DFT results

Calculations on K4Ge(P2S6)2 in C2/c with r2SCAN+rVV10 yield a mean K Bader volume of 21.9 Å³, a mean Ge Bader volume of 12.6 Å³, a mean P Bader volume of 10.9 Å³ and a mean S Bader volume of 32.3 Å³.